DFT results

Task: estimate the SevenNet-0 (machine-learned potential) result for PdNi2Si2 [I4/mmm].
Answer: unit cell volume 129.9 Å³ and number of formula units Z 2

Q: What does TM give for Nb2W [C2/m]?
A: The volume of the conventional unit cell is 102.3 Å³ and the number of atoms in the cell is 6.

Task: estimate the DFT (PBEsol) result for MgIn2PbCl6 [R3].
Answer: volume of the conventional unit cell (hexagonal axes) 850.3 Å³ and number of atoms in the cell 30

Q: What does r2SCAN meta-GGA give for Pd8GaAl2 [Immm]?
A: The unit cell volume is 326.7 Å³ and the number of formula units Z is 2.

Task: estimate the DFT (PBEsol) result for ordered Hf0.25Ti0.25Zr0.5O2 [P-42m].
Answer: volume of the conventional unit cell (12 atoms) 128.5 Å³

Q: What does r²SCAN+SOC give for Mg2AuSn [P4/mmm]?
A: The unit cell volume is 81.73 Å³, the number of atoms in the cell is 4 and the volume per atom is 20.43 Å³.

Q: What does DFT (PBEsol) give for OsO2 [P4_2/mnm]?
A: The unit cell volume is 63.12 Å³ and the number of atoms in the cell is 6.

Q: What does DFT (PBE) give for TaNbC2 [P-4m2]?
A: The unit cell volume is 56.52 Å³ and the number of formula units Z is 1.

Task: estimate the r2SCAN meta-GGA result for CsTaS3 [P6_3mc].
Answer: unit cell volume (10 atoms) 287.7 Å³

Task: estimate the r2SCAN meta-GGA result for Ta5Ni [P4/mmm].
Answer: unit-cell volume (Z = 1) 101.0 Å³

Task: estimate the revPBE result for Sr2RuNbO6 [I4/m].
Answer: unit-cell volume 260.8 Å³, number of atoms in the cell 20 and volume per atom 13.04 Å³

Q: What does rMS-RPBEl give for ZnPdP [F-43m]?
A: The unit cell volume (Z = 4) is 189.0 Å³.

Q: What does r2SCAN meta-GGA give for Pt3GeSi5 [Imm2]?
A: The volume of the unit cell is 294.3 Å³ and the number of atoms in the cell is 18.

Task: estimate the DFT-LDA result for GeScSbTe4 [I-4m2].
Answer: cell volume (Z = 2) 410.5 Å³

Task: estimate the vdW-DF-cx result for BaSrRhH5 [Imm2].
Answer: unit cell volume (Z = 2) 232.5 Å³

Q: What does r2SCAN meta-GGA give for PbHgF6 [R-3]?
A: The volume of the conventional unit cell (hexagonal axes, Z = 3) is 385.7 Å³.

Q: What does r2SCAN meta-GGA give for K2TaBr4I2 [I4/mmm]?
A: The volume of the unit cell is 634.4 Å³ and the number of formula units Z is 2.

Q: What does optB86b-vdW give for TiAu4Zn3 [P4/mmm]?
A: The volume of the unit cell is 128.9 Å³ and the number of formula units Z is 1.

Q: What does DFT (PBE) give for NbV4MoC6 [P-6m2] (remark: doubtful)?
A: The cell volume V (12 atoms) is 119.0 Å³.

Q: What does r2SCAN meta-GGA give for TiPdNiAl [F-43m]?
A: The unit-cell volume is 220.9 Å³ and the number of atoms in the cell is 16.

Task: estimate the r²SCAN+D3(BJ) result for ordered In0.5Ga0.5Se [R3m].
Answer: unit cell volume (hexagonal axes, 12 atoms) 322.3 Å³ and volume per atom 26.86 Å³

Task: estimate the DFT (PBE) result for CeFeSi [P4/nmm].
Answer: cell volume (6 atoms) 109.2 Å³

Task: estimate the DFT (PBEsol) result for CaCd2C3N6 [C2/m].
Answer: cell volume V 322.9 Å³, number of formula units Z 2 and volume per atom 13.46 Å³

Task: estimate the r2SCAN meta-GGA result for Rb2Li2CaZnSe4 [C222].
Answer: volume of the unit cell (Z = 2) 554.2 Å³